DFT results

WSnS4 [Cm]
functional: r²SCAN+D3(BJ)
density of states within about 0.2 eV of the Fermi energy: 0.254 states/eV per atom